r2SCAN+U predicts that EuAu (Pnma) has a Curie temperature of 98 K, a mean-field ordering temperature of 114 K, a Curie–Weiss temperature of 114 K and a magnon bandwidth W of 12 meV.
r²SCAN predicts that Ti₂VZn (P4/mmm) has a Curie temperature of 739 K, a mean-field ordering temperature of 879 K, a Curie–Weiss temperature of 879 K and a magnon bandwidth W of 338 meV.
r²SCAN predicts that Sc₁₂Co₆Sb (Im3̄) has a Curie temperature of 136 K, a mean-field ordering temperature of 203 K and a Curie–Weiss temperature of 203 K.
r2SCAN+U+rVV10 predicts that C₁₆H₂₀MnN₂O₁₈ (P1̄) has a Curie temperature of 0.098 K, a mean-field ordering temperature of 0.17 K, a Curie–Weiss temperature of 0.17 K and a magnon bandwidth W of 0.036 meV.
r²SCAN gives Y₂Co₃Al (P6₃/mmc) a Curie temperature of 808 K, a mean-field ordering temperature of 1340 K, a Curie–Weiss temperature of 1340 K and a magnon bandwidth W of 798 meV.
r²SCAN gives Ba₂MgTaO₆ (Fm3̄m) a Curie temperature of 133 K, a mean-field ordering temperature of 175 K, a Curie–Weiss temperature of 175 K and a magnon bandwidth W of 879 meV.
r²SCAN predicts that V6CrSi (Pm-3) has a Curie temperature of 699 K, a mean-field ordering temperature of 874 K, a Curie–Weiss temperature of 874 K and a magnon bandwidth W of 400 meV.
r²SCAN gives YSc₂Rh (Pnma) a Curie temperature of 24 K, a mean-field ordering temperature of 28 K, a Curie–Weiss temperature of 28 K and a magnon bandwidth W of 78 meV.
r²SCAN predicts that Ca₆GaSb₂ (P6̄2m) has a Curie temperature of 69 K, a mean-field ordering temperature of 82 K and a Curie–Weiss temperature of 68 K.
r²SCAN predicts that V₂Co₃Rh₃ (Pmmm) has a Curie temperature of 928 K, a mean-field ordering temperature of 1180 K and a magnon bandwidth W of 773 meV.
r²SCAN gives Ta₂MnRh (P4/mmm) a Curie temperature of 1050 K, a mean-field ordering temperature of 1360 K, a Curie–Weiss temperature of 1360 K and a magnon bandwidth W of 345 meV.
r²SCAN predicts that Mg₂In₃TiS₈ (R3̄m) has a Curie temperature of 7.5 K, a mean-field ordering temperature of 11 K, a Curie–Weiss temperature of 11 K, a magnon bandwidth W of 12 meV, a spin-wave stiffness constant D of 39 meV Å² and an A_exch of 0.05 pJ/m.
r2SCAN+U predicts that ZnNi₂O₄ (I4₁/a) (remark: Some of its fitted couplings may be false, so none of these values can be relied on) has a Curie temperature of 79 K, a mean-field ordering temperature of 92 K, a Curie–Weiss temperature of 92 K, a magnon bandwidth W of 72 meV, a spin-wave stiffness constant D of 174 meV Å² and an A_exch of 2.0 pJ/m.
r²SCAN gives Cu₃MgNi₄O₁₂ (Im3̄) a Curie temperature of 425 K, a mean-field ordering temperature of 586 K, a Curie–Weiss temperature of 586 K and a magnon bandwidth W of 850 meV.
r2SCAN+U predicts that Na₂NiAlO₄ (P2/m) has a Curie temperature of 53 K, a mean-field ordering temperature of 77 K, a Curie–Weiss temperature of 77 K, a magnon bandwidth W of 77 meV, a spin-wave stiffness constant D of 101 meV Å² and an A_exch of 0.52 pJ/m.
r²SCAN predicts that Cs₂Ni₃RhF₁₂ (R3̄m) has a Curie temperature of 69 K, a mean-field ordering temperature of 96 K, a Curie–Weiss temperature of 96 K and a magnon bandwidth W of 49 meV.